We ran WC on Ni2PtCo in P2/m (remark: another spin order may be lower) and found that its net moment per formula unit is 3.42 μB. We ran RPBE on FeNi in Imma (remark: another spin order may be lower) and found that its net moment is 3.30 μB/formula unit.